Q: What does PET-OMAD-S (machine-learned potential) give for Zr₄NbN₄ (I4/m)?
A: The cell volume V is 228.8 Å³, the number of atoms in the cell is 18 and the volume per atom is 12.71 Å³.

Q: What does r²SCAN give for W₂ReOsB₂ (Fmm2)?
A: The unit cell volume (24 atoms) is 282.7 Å³.